DFT results

According to G0W0@r²SCAN, monoclinic magnesium mercury selenide (Mg2HgSe3) (No. 9) (start: r²SCAN) has a least direct gap by G0W0 from r2SCAN of 2.74 eV and an excess of the least direct gap over the band gap by G0W0 from r2SCAN of 0.00 eV. According to G0W0@r²SCAN, monoclinic GaInHgSe2S2 (No. 5) (start: r²SCAN) has a least direct gap by G0W0 from r2SCAN of 2.12 eV and an excess of the least direct gap over the band gap by G0W0 from r2SCAN of 0.00 eV.